2H beta-GaSe, ultrathin sheet, 2 layers by DFT (LDA) => cleavage energy 0.14 J/m2